First-principles data

r2SCANh gives spinel cadmium chromite (Fd-3m, #227) a cell volume V of 633.9 Å³, a number of formula units Z of 8 and a volume per atom of 11.32 Å³.
r2SCAN+rVV10 predicts that TlCs4Cl6 (P4/mnc, #128) has a unit-cell volume (Z = 2) of 777.9 Å³ and a volume per atom of 35.36 Å³.
r2SCAN+rVV10 gives TaK3Po4 (I-43m, #217) a unit cell volume (16 atoms) of 639.4 Å³.
DFT (PBEsol) predicts that Al2CuPt (P3m1, #156) has a cell volume of 57.86 Å³ and a number of formula units Z of 1.
MACE-MPA-0 (machine-learned potential) gives Bi3SbSe3Te3 (Cm, #8) a cell volume V (Z = 2) of 666.2 Å³ and a volume per atom of 33.31 Å³.
DFT (PBEsol) predicts that InSc2YN4 (P2/m, #10) has a cell volume of 99.20 Å³, a number of atoms in the cell of 8 and a volume per atom of 12.40 Å³.
DFT (PBEsol) gives strontium pyrotantalate (C2/m, #12) a unit cell volume (22 atoms) of 389.6 Å³.
PET-OMAD-S+D3(BJ) (machine-learned potential) gives Zn3Be2Se3Te2 (Cm, #8) a conventional cell volume (Z = 2) of 426.6 Å³.